Computed values

- Pb3TiO5 (P21), holes: r²SCAN + spin-orbit coupling 300 K Seebeck coefficient when doped to 1e+18 carriers per cubic centimeter 547 μV K⁻¹, 300 K Seebeck coefficient when doped to 1e+19 carriers per cubic centimeter 350 μV K⁻¹, 300 K Seebeck coefficient when doped to 1e+20 carriers per cubic centimeter 166 μV K⁻¹, 300 K Seebeck coefficient when doped to 1e+21 carriers per cubic centimeter 56 μV K⁻¹
- HfMn₆Co₆ (Immm): r2SCAN total magnetic moment per atom 2.3 μB per atom
- ordered Mg₀.₅Cd₀.₅Te₀.₇₅Se₀.₂₅ (C2), vacant magnesium site: r²SCAN+rVV10 with HSE06 band edges (remark: further charges may be stable) emission linewidth at room temperature for electron capture by the -1 charge state 0.35 eV
- CdRhF₆ (R3̄): PBEsol+DMFT maximum long-time d-shell magnetic moment in the paramagnetic phase 0.916 μ_B, largest instantaneous d-shell magnetic moment 1.348 μ_B